First-principles data

r2SCAN + SOC run on Ac2FeInO6 (space group C2/m) finished: magnetic anisotropy energy (MAE) = 0.13 meV per magnetic atom
r2SCAN + SOC run on Co4Ni8Rh (space group C2/m) finished: magnetic anisotropy energy (MAE) = 0.023 meV per magnetic atom, hardness parameter κ = 0.53, theoretical maximum energy product = 277 kJ/m³, magnetization due to electron spin = 1.18 T